Simulation summary

compound & space group & case & theory & remark & result \\
\hline
amorphous 52SnO$_{2}$·48ZnO & - & - & r2SCAN with HSE06's shift & a learned potential made the glass & refractive index at 633 nm 2.058 \\
Cs$_{2}$AgBiCl$_{6}$ double perovskite & - & - & mBEEF & - & calculated min. direct gap 3.245 eV \\
KTbS$_{2}$(10$\bar{1}$4)/CuAlTe$_{2}$(110) interface & - & - & r2SCAN+rVV10 & - & work of separation per unit area 0.47 J/m2; minimum interfacial distance 2.27 Å; interface dipole barrier -1.02 eV \\
CaHfGe$_{2}$O$_{7}$ & #5 & electrons in the conduction band & r2SCAN + SOC & - & Seebeck coefficient S at T = 300 K and doping concentration 1e+18 cm⁻³ -394 μV/K; Seebeck coefficient S at T = 300 K and doping concentration 1e+19 cm⁻³ -204 μV/K; Seebeck coefficient S at T = 300 K and doping concentration 1e+20 cm⁻³ -64 μV/K \\
HfNb6Mo2 & C2/m & - & r2SCAN & - & V$_{zz}$ at the Hf nucleus -6.30 ×10²¹ V/m²; asymmetry parameter of the electric field gradient at Hf 0.51; Hf quadrupolar coupling constant C$_{Q}$ (absolute value) 514 MHz; highest-frequency Hf NQR line 107 MHz; V$_{zz}$ at the Mo nucleus 2.43 ×10²¹ V/m²; asymmetry parameter of the electric field gradient at Mo 0.06 \\
BeZnSi$_{2}$P$_{4}$ & #82 & beryllium-on-zinc antisite defect (BeZn), in the growth limit that most favours this defect & r2SCAN with HSE06 band edges & - & midgap formation energy 0.00 eV \\
Cu$_{4}$(NH$_{3}$)(CN$_{2}$)$_{2}$ & #186 & - & r2SCAN & - & nearest-neighbour N–H distance 1.02 Å; nearest-neighbour C–N distance 1.18 Å; nearest-neighbour Cu–N distance 1.84 Å \\
RbCeRuH$_{6}$ (rubidium cerium ruthenium hydride) & #216 & - & r2SCAN & - & on-site magnetic moment m_Ce 0.98 μ_B \\